DFT results

## Sn6Ge3PbSi2 (C2, #5)
GFN1-xTB (tight binding) results
volume of the conventional unit cell: 706.6 Å³
number of atoms in the cell: 24
volume per atom: 29.44 Å³